rhombohedral Sc₂FeCo₃ [R3̄m, rhombohedral]; r2SCAN meta-GGA; conventional cell volume (hexagonal axes, 18 atoms): 250.4 Å³
SiGe3 [I-42d]; HSE06 hybrid DFT; conventional cell volume: 354.3 Å³; number of atoms in the cell: 16
orthorhombic bismuth tantalate [Cmmm, orthorhombic]; DFT (PBE); conventional cell volume (Z = 2): 174.3 Å³
cubic PtZn₄ [P2₁3, cubic]; r2SCAN meta-GGA; conventional cell volume: 289.2 Å³; number of formula units Z: 4
hexagonal SrAu₃Ga₂ [P6/mmm, hexagonal]; DFT (PBEsol); conventional cell volume (6 atoms): 120.2 Å³
tetragonal Al₄CN₂Se [I4̄2m, tetragonal]; DFT (PBEsol); conventional cell volume (16 atoms): 210.5 Å³
zinc-blende SiGe [F-43m]; DFT-LDA; conventional cell volume (8 atoms): 164.8 Å³; volume per atom: 20.59 Å³
orthorhombic VPd₂Zn [Cmmm, orthorhombic]; HSE06 hybrid DFT; conventional cell volume: 111.4 Å³; number of formula units Z: 2